cubic Ho3Fe5O12 (Ia-3d, no. 230); r2SCAN+U; density 6.82 g/cm³; energy above competing phases 1 meV/atom [lab value: density = 6.76 g/cm³ (garnet)]
rhombohedral HfMoC2 (R-3m, no. 166); r2SCAN meta-GGA; density 10.99 g/cm³; cohesive energy 7.35 eV/atom; states at Fermi level 0.30 per eV per atom
tetragonal Ta2Ti2BiSb (I4mm, no. 107); r2SCAN meta-GGA; density 10.46 g/cm³; mean distance to the nearest neighbour 2.807 Å; lattice constant a 4.349 Å; lattice constant c 13.23 Å; mean distance from the Ta site to its 5 nearest neighbours 2.794 Å
La2PdGe (P21/m); r2SCAN meta-GGA; density 7.03 g/cm³; energy above competing phases 46 meV/atom; cohesive energy 4.85 eV/atom; states at Fermi level 0.37 per eV per atom
orthorhombic Cu3SiO3 (Pmma, no. 51); r2SCAN meta-GGA; density 5.70 g/cm³; energy above competing phases 201 meV/atom; cohesive energy 4.87 eV/atom; states at Fermi level 0.17 per eV per atom
orthorhombic LaCuSnTeSe2 (Cmcm, no. 63); r2SCAN+rVV10; density 6.11 g/cm³
monoclinic ZnPSeS2 (C2/m, no. 12); r2SCAN+D4; density 3.76 g/cm³; energy above competing phases 7 meV/atom
LaMnSbO6 (Pna21); r2SCAN meta-GGA; density 6.26 g/cm³; energy above competing phases 65 meV/atom; cohesive energy 5.34 eV/atom
tetragonal Zr2GeO6 (I41/a, no. 88); r2SCAN meta-GGA; density 5.98 g/cm³; energy above competing phases 16 meV/atom; cohesive energy 6.69 eV/atom
trigonal In8C (P-3m1, no. 164); r2SCAN meta-GGA; density 6.34 g/cm³; cohesive energy 2.92 eV/atom; states at Fermi level 0.44 per eV per atom
a-Zr0.53La0.47O1.77; r2SCAN+rVV10 (remark: a learned potential made the glass); density 5.76 g/cm³
tetragonal SrInAlSe4 (P4/nbm, no. 125); HSE06 hybrid DFT; density 4.468 g/cm³; mean distance to the nearest neighbour 2.558 Å; lattice constant a 7.854 Å; lattice constant c 6.572 Å; mean distance from the In site to its 4 nearest neighbours 2.601 Å
orthorhombic magnesium dioxide (Pnnm, no. 58); HSE06 hybrid DFT; density 3.257 g/cm³; mean distance to the nearest neighbour 1.659 Å; lattice constant a 3.815 Å; lattice constant b 4.825 Å; lattice constant c 3.119 Å; mean distance from the Mg site to its 8 nearest neighbours 2.287 Å [lab value: MgO2 (Pa-3): density = 3.3 g/cm³]
orthorhombic PbZnO2 (Pnma, no. 62), 8 GPa; HSE06 hybrid DFT; density 9.151 g/cm³; mean distance to the nearest neighbour 2.019 Å; mean distance from the Pb site to its 7 nearest neighbours 2.743 Å
trigonal MgBeTe2 (P3, no. 143); r2SCAN+rVV10; density 4.33 g/cm³; energy above competing phases 44 meV/atom; cohesive energy 3.38 eV/atom
amorphous Hf60Si21Al19 oxide; r2SCAN+rVV10 (remark: a learned potential made the glass); density 6.858 g/cm³; Young's modulus 124.634 GPa; mean coordination of the cations 5.500; mean bond length 1.988 Å; formation energy -3.449 eV/atom